Calculated properties

formula & symmetry & case & functional & remark & result \\
\hline
LaCr3(BO3)4 & R32 & - & r2SCAN+U & - & d33,max 7.1 pC/N; maximum longitudinal piezoelectric stress coefficient 0.77 C m⁻²; highest e31,f of a substrate-clamped film 1.34 C m⁻²; hydrostatic piezoelectric coefficient dh 0.0 pC/N; highest piezoelectric charge constant in shear 17.0 pC/N \\
amorphous O0.6667Hf0.3333 & - & Tl atom occupying a Hf site, averaged over sites & DFT-HSE06 & this method failed its lab check; a learned potential made the glass & effective correlation energy U_eff at q = -2 -1.07 eV \\